First-principles data

With r2SCAN+U+rVV10, we obtain for Cr2MoO8 in Cmm2 a calculated aV (lowest direct gap) of 2.78 eV, a fractional change in magnetic moment per fractional change in volume of -0.10 and a B of 37.7 GPa. With DFT-r2SCAN, we obtain for Mg3Ta2O8 in Cmce a calculated aV (lowest direct gap) of -3.98 eV and a B of 112 GPa.